## Cu3NbSeS3 in R3m
DFT-r2SCAN results
remark: signs depend on the cell's orientation
ionic Pockels coefficient r33: 0.07 pm/V
ionic Pockels coefficient r13: -0.02 pm/V
ionic Pockels coefficient r51: -0.08 pm/V
ionic Pockels coefficient r22: -0.07 pm/V

## HfP<sub>2</sub>S<sub>6</sub> in R3
r²SCAN and r²SCAN+rVV10 results
remark: signs depend on the cell's orientation
ionic Pockels coefficient r22: -2.20 pm/V
ionic Pockels coefficient r41: 0.43 pm/V
ionic Pockels coefficient r33: 0.05 pm/V
ionic Pockels coefficient r11: -0.05 pm/V
ionic Pockels coefficient r51: -0.02 pm/V
ionic Pockels coefficient r13: 0.00 pm/V